Formula, Symmetry, Theory, Remark, Result
trigonal Ba2CN2H2, No. 164, PBEsol, -, B0 42 GPa
B2 GdZn, -, r2SCAN, -, imaginary dielectric function ε2 (interband only) at 3 eV 10; imaginary dielectric function ε2 (interband only) at 5 eV 4.8
AgRuS3, Pca21, r2SCAN+rVV10, -, formation energy per atom -0.32 eV/atom
monoclinic intermetallic CaNiCu, No. 8, r2SCAN, -, 400–700 nm absorption cross section per volume of a sphere in water in the small-particle limit 20 μm²/μm³; 700–1350 nm absorption cross section per volume of a sphere in water in the small-particle limit 6.2 μm²/μm³
orthorhombic thallium cerium mercury telluride (TlCeHgTe3), No. 63, r2SCAN+rVV10, -, occupation n_5d per Hg atom 9.9; band center ε_5d − E_VBM of occupied Hg states -7.51 eV; occupation n_5s per Te atom 1.8; band center ε_5s − E_VBM of occupied Te states -11.00 eV; occupation n_5p per Te atom 4.5; band center ε_5p − E_VBM of occupied Te states -2.24 eV
monoclinic strontium copper ruthenium oxide (Sr6CuRu2O12), No. 12, r2SCAN+U, -, energy above hull (E_hull) 0.0 meV atom⁻¹; theoretical density 5.63 g cm⁻³
trigonal ordered Sn0.0625Ge0.75Si0.1875, No. 156, PBEsol, -, calculated bandgap 0.00 eV
monolayer WS2 stacked on monolayer PtTeS, -, r2SCAN+rVV10 with HSE06 band edges, this method failed a lab check: barrier for holes, valence-band offset (PtTeS minus WS2) -0.601 eV
trigonal Hf4Ga2CN, No. 164, r2SCAN, -, Vzz at the N nucleus -0.44 ×10²¹ V/m²; asymmetry parameter of the electric field gradient at N 0.00; N quadrupolar coupling constant CQ (absolute value) 0.218 MHz; highest nuclear quadrupole resonance frequency of nitrogen 0.163 MHz
orthorhombic intermetallic Ba3Sr4Au4, No. 71, r2SCAN, -, occupation n_5p per Ba atom 6.0; normalized first moment of the occupied Ba 5p projected density of states about EF -14.50 eV; occupation n_5d per Au atom 9.9; normalized first moment of the occupied Au 5d projected density of states about EF -4.61 eV
tetragonal cobalt nickel palladium nitride (CoNi2PdN), No. 123, r2SCAN, -, on-site magnetic moment m_Co 1.83 μ_B; on-site magnetic moment m_Ni 0.56 μ_B; on-site magnetic moment m_Pd 0.24 μ_B; on-site magnetic moment m_N 0.10 μ_B
tetragonal europium ruthenium boride (EuRu4B4), No. 142, r2SCAN, -, net spin moment 0.63 Bohr magnetons per atom